Calculated properties

When Cs2InKSb2 [Ibam, No. 72] is calculated with r²SCAN+rVV10, the energy above hull is 0.0 meV/atom, the cohesive energy is 2.42 eV/atom, the density is 4.37 g/cm³ and the formation energy with spin-orbit coupling is -0.637 eV/atom. We ran r²SCAN+rVV10 on Cs2TlPaBr8 [P2/m] and found that its energy above hull is 131 meV/atom, its cohesive energy is 3.45 eV/atom, its density is 4.28 g/cm³ and its formation energy with spin-orbit coupling is -1.557 eV/atom. We ran r²SCAN+rVV10 on Ba8RuAg2 [C2/m] and found that its energy above hull is 90 meV/atom, its cohesive energy is 2.80 eV/atom and its density is 4.42 g/cm³. We ran DFT-r2SCAN on AlCr5 [Cmmm, No. 65] and found that its energy above hull is 16 meV/atom, its cohesive energy is 3.58 eV/atom and its density is 5.97 g/cm³.